r²SCAN run on Rh5InAl4 (space group P4/mmm, tetragonal) finished: width of hyperbolic range = 0.00 eV, mean interband ε2 from 800 to 2500 nm = 25
r²SCAN run on ScHf4Zr4 (space group I4/mmm, tetragonal) finished: width of hyperbolic range = 0.00 eV, mean interband ε2 from 800 to 2500 nm = 37
r²SCAN+rVV10 run on C18H12AuS12 (space group P-1, triclinic) finished: width of hyperbolic range = 0.40 eV, mean interband ε2 from 800 to 2500 nm = 2.4
r²SCAN+rVV10 run on MgBi2 (space group Cmcm, orthorhombic) finished: width of hyperbolic range = 0.00 eV, mean interband ε2 from 800 to 2500 nm = 42
r²SCAN run on Ta4AlSiC2 (space group P-6m2) finished: width of hyperbolic range = 0.15 eV, mean interband ε2 from 800 to 2500 nm = 33
r²SCAN run on SrZnC (space group C2/m, monoclinic) finished: width of hyperbolic range = 0.64 eV, mean interband ε2 from 800 to 2500 nm = 8.9
r²SCAN run on CaSi (space group Pnma, orthorhombic) finished: width of hyperbolic range = 0.07 eV, mean interband ε2 from 800 to 2500 nm = 9.7
r²SCAN run on Cu5GaGe (space group Cmcm, orthorhombic) finished: width of hyperbolic range = 0.00 eV, mean interband ε2 from 800 to 2500 nm = 38
r²SCAN+rVV10 run on Sn2PTe (space group R-3m, rhombohedral) finished: width of hyperbolic range = 0.02 eV, mean interband ε2 from 800 to 2500 nm = 16
r²SCAN run on V2FeCo9 (space group P4/mmm) finished: width of hyperbolic range = 0.00 eV, mean interband ε2 from 800 to 2500 nm = 57
r²SCAN run on CaPd2PtB (space group P4/mmm) finished: width of hyperbolic range = 0.00 eV, mean interband ε2 from 800 to 2500 nm = 18
r²SCAN run on La2In8Ga (space group P4/mmm, tetragonal) finished: width of hyperbolic range = 0.00 eV, mean interband ε2 from 800 to 2500 nm = 59
r²SCAN run on Sc4NiRh (space group C2/c, monoclinic) finished: width of hyperbolic range = 0.00 eV, mean interband ε2 from 800 to 2500 nm = 36
r²SCAN run on Zn12InGa7 (space group R-3m, rhombohedral) finished: width of hyperbolic range = 0.00 eV, mean interband ε2 from 800 to 2500 nm = 128
r²SCAN run on La4CoCu (space group P2_1/m, monoclinic) finished: width of hyperbolic range = 0.00 eV, mean interband ε2 from 800 to 2500 nm = 49
r²SCAN run on Hf2ZrMo (space group P4/mmm) finished: width of hyperbolic range = 0.00 eV, mean interband ε2 from 800 to 2500 nm = 40
r²SCAN run on LaRhGa4Ge2 (space group P4/mmm, tetragonal) finished: width of hyperbolic range = 0.00 eV, mean interband ε2 from 800 to 2500 nm = 45
r²SCAN+rVV10 run on Ca2Ge2Bi (space group P4/mbm, tetragonal) finished: width of hyperbolic range = 0.00 eV, mean interband ε2 from 800 to 2500 nm = 20
r²SCAN run on Zr6WIr5 (space group Immm) finished: width of hyperbolic range = 0.00 eV, mean interband ε2 from 800 to 2500 nm = 41
r²SCAN run on YRhZn11 (space group C2/m) finished: width of hyperbolic range = 0.00 eV, mean interband ε2 from 800 to 2500 nm = 55
r²SCAN run on Mg4Pt5Al (space group P4/mmm) finished: width of hyperbolic range = 0.00 eV, mean interband ε2 from 800 to 2500 nm = 36
r²SCAN run on CaAu6In5 (space group C2/m, monoclinic) finished: width of hyperbolic range = 0.00 eV, mean interband ε2 from 800 to 2500 nm = 63
r²SCAN run on Y4BiN3 (space group P6_3/mmc, hexagonal) finished: width of hyperbolic range = 0.10 eV, mean interband ε2 from 800 to 2500 nm = 23
r²SCAN run on CaZn2GaSi (space group I-4m2) finished: width of hyperbolic range = 0.41 eV, mean interband ε2 from 800 to 2500 nm = 17